Simulation summary

Task: estimate the r2SCAN meta-GGA result for Ba2RuO5 [P4/mmm].
Answer: quadrupole coupling size (Ru) 12.9 MHz and highest NQR line (Ru) 3.87 MHz

Q: What does r2SCAN meta-GGA give for EuAt<sub>2</sub>·2H<sub>2</sub>O [C2/c, #15]?
A: The quadrupole coupling size (O) is 8.15 MHz, the highest NQR line (O) is 2.22 MHz, the field gradient Vzz (At) is 16.6 ×10²¹ V/m² and the field gradient's asymmetry (At) is 0.83.